Simulation summary

## L21 Co2GeMn
AM05 results
unit cell volume: 180.0 Å³
number of atoms in the cell: 16

## Zr5Se8Te2 [P3m1]
rev-vdW-DF2 results
cell volume V: 390.9 Å³
number of formula units Z: 1

## AlGa2N2Sb [Imm2]
DFT (PBE) results
volume of the unit cell: 219.7 Å³
number of formula units Z: 2

## Ca6HfS8 [Fm-3m]
DFT (r2SCAN) results
cell volume V (60 atoms): 1446 Å³
volume per atom: 24.11 Å³

## GeNi4Si3 [Pm]
DFT (PBE) results
unit cell volume: 100.9 Å³
number of formula units Z: 1
volume per atom: 12.61 Å³

## InSc2 [P6_3/mmc]
DFT (PBEsol) results
unit-cell volume: 133.5 Å³
number of atoms in the cell: 6

## AuY [Cmcm]
DFT (r2SCAN) results
volume of the conventional unit cell (Z = 4): 190.3 Å³

## BaCo2Ni2O8 [P2/m]
r²SCAN+U+rVV10 results
cell volume: 501.9 Å³
number of atoms in the cell: 39

## Si2CN2H2 [Aea2]
r²SCAN+D4 results
unit-cell volume (Z = 4): 252.0 Å³

## AlIn4N5 [R-3m]
MACE-MPA-0 (machine-learned potential) results
volume of the conventional unit cell (hexagonal axes): 361.8 Å³
number of formula units Z: 3

## BaPtTeO6 [P312]
DFT (PBEsol) results
cell volume: 138.1 Å³
number of atoms in the cell: 9

## InGa2Al3N6 [P3m1]
DFT (r2SCAN) results
cell volume: 138.7 Å³
number of atoms in the cell: 12

## CrN3NbTi [P-3m1]
PET-OMat-S (machine-learned potential) results
conventional cell volume: 117.3 Å³
number of atoms in the cell: 12

## Nb5Sn3Zn [P6_3/mcm]
DFT (r2SCAN) results
volume of the conventional unit cell: 333.4 Å³
number of formula units Z: 2

## In3Al3N2As4 [P3m1]
MACE-MPA-0 (machine-learned potential) results
volume of the conventional unit cell (12 atoms): 259.4 Å³

## Al2AuGaSb4 [Cm]
PET-MAD-S 1.6 (machine-learned potential) results
unit cell volume (16 atoms): 469.6 Å³